DFT results

Calculations on the (11-20) surface of Hf2Ni3Si in P63/mmc with r²SCAN (remark: on (11−20), with the saddle 0.67 eV below the gas) yield a dissociative adsorption barrier of gas-phase H₂O (r2SCAN) of 0.00 eV.